Simulation summary

Formula; Space group; System; Theory; Remark; Result
trigonal HgMnTeO6; No. 149; -; r²SCAN+U; -; "other spins edge below the valence band top 0.05 eV; other spins edge above the conduction band bottom 0.17 eV"
orthorhombic BaCu3O4; No. 65; -; Boltzmann equation in r²SCAN+U; without scattering by spins; "ratio of the best direction's lattice thermal conductivity to the worst's at 300 K by the Boltzmann equation in r2SCAN+U 2.50; lattice thermal conductivity in its worst direction at 300 K by the Boltzmann equation in r2SCAN+U 2.82 W/(m K); mean lattice thermal conductivity at 300 K by the Boltzmann equation in r2SCAN+U 5.53 W/(m K); mean lattice thermal conductivity in r2SCAN+U at 300 K in grains of 50 nm 3.9 W/(m K)"
orthorhombic RhPt3B; No. 71; -; r2SCAN; -; "permittivity at 633 nm (ε1) -11; permittivity at 633 nm (ε2) 15"
orthorhombic BaCu3Zn2; No. 63; -; r2SCAN; -; computed band gap 0.0 eV
La2Hf2O7 pyrochlore(110) surface; -; -; r2SCAN; -; surface energy 1.4 J/m2
LaMgIn2Al; I-4m2; -; r2SCAN; -; resistivity times mean free path along worst axis 25.0 ×10⁻¹⁶ Ω m²
rhombohedral CaAl2O(BO3)2; No. 167; temperature: 300 K; r2SCAN; -; "median free path (heat carriers) 8.3 nm; median speed (heat carriers) 3.3 km/s; median lifetime (heat carriers) 2.3 ps"
AgZnInTe3; Cm; -; r²SCAN and r²SCAN+rVV10; -; highest polar longitudinal frequency 200 cm-1